Within DFT-PBEsol, MgRh6Cu (space group C2/m) is found to have a mean distance from the Cu site to its 12 nearest neighbours of 2.662 Å.